First-principles data

NaAlSi2O6 jadeite, at 300 K / r2SCAN meta-GGA / median mean free path of heat-carrying phonons 32 nm / thermal-conductivity-weighted median phonon group velocity 4.5 km/s / median lifetime of heat-carrying phonons 6.0 ps
triclinic CeHf3O8 [P1], at 300 K / r2SCAN meta-GGA / median mean free path of heat-carrying phonons 27 nm / thermal-conductivity-weighted median phonon group velocity 2.8 km/s / median lifetime of heat-carrying phonons 8.3 ps